DFT results

Crystal; Space group; Case; Method; Remark; Result
MgHg₇Te₈; P4̄m2; -; r2SCAN+rVV10; -; "density 7.35 g/cm³; energy relative to competing phases 4 meV/atom; E_coh per atom 1.96 eV per atom; D(E_F) 0.00 per eV per atom"
melilite-type Na₂ZnV₂O₇; -; free holes; r2SCAN + spin-orbit coupling; -; "Seebeck coefficient α for a doping density of 1e+18/cm³ at 900 K 803 μV/K; Seebeck coefficient α for a doping density of 1e+19/cm³ at 900 K 605 μV/K; Seebeck coefficient α for a doping density of 1e+20/cm³ at 900 K 406 μV/K; Seebeck coefficient α for a doping density of 1e+21/cm³ at 900 K 209 μV/K"
VRh; P4/mmm; (101) facet, outermost layer VRh, subsurface VRh; r²SCAN; -; work function 4.74 eV
TiIr₃(111)/MgPSe₃(0001) junction; -; -; r2SCAN+rVV10; this method failed a lab check: work of separation; W_sep 1.71 J/m²
Y₂ScIn₂; Immm; -; r²SCAN; -; "avg. Bader vol. (Y) 19.9 Å^3; avg. Bader vol. (Sc) 17.8 Å^3; avg. Bader vol. (In) 40.5 Å^3"
Ba2NbN3; C2/c; (010) surface; r²SCAN; -; γ_surf 0.53 J/m²
LiCa₂FeN₂; P4₂/mnm; -; r²SCAN; -; net magnetic moment μ 0.00 μB per atom
MgRh₂Ga₅; Immm; -; r²SCAN; -; "Rh 4d PDOS at E_F (states/eV/Rh atom) 0.48; Ga 4s PDOS at E_F (states/eV/Ga atom) 0.067; Ga 4p PDOS at E_F (states/eV/Ga atom) 0.21"
ZrSnO₄; Cmmm; temperature: 300; HSE; -; lattice thermal conductivity along the c axis at room temperature (BTE, HSE06) 40.74 W/mK
Ba₃SiBr₂; Immm; -; r2SCAN+rVV10; -; "colour parameter L* 57; a* coordinate in CIELAB color space -5; yellowness (b*) 1; C* 5"
TiV₄Al; Cmmm; -; r²SCAN; -; "volume scaling exponent of the magnetic moment 3.06; bulk modulus (K) 126 GPa"
RbFeF₃; Cmmm; -; r2SCAN+U; -; electron effective mass along a 17 m₀
Cu₂O₂F; I4/mmm; -; r²SCAN; -; ΔE_f -0.86 eV per atom
Co₂PdTa₄Se₁₂; C2/m; neutral Pd vacancy defect (Vac_Pd), Pd-rich growth conditions; r2SCAN+rVV10; -; formation enthalpy 2.46 eV
Cu(001) on BiOCl(001) (matlockite structure); -; -; r2SCAN+rVV10; this method failed a lab check: a work of adhesion's change between two substrates; "W_sep 0.53 J/m²; adhesion work (no more than twice the surface energy of the metal) 0.53 J/m²; Young's contact angle 138 °"
a-HfO₂ with an Y₃Ta metal gate; -; -; r2SCAN with HSE06 band edges; "a learned potential made the glass; doubtful"; Schottky barrier Φ_p 4.46 eV